DFT results

formula & space group & method & shear modulus [GPa] & Young's modulus [GPa] \\
\hline
Zr6PtPb2 & P-62m & r2SCAN & 51 & 132 \\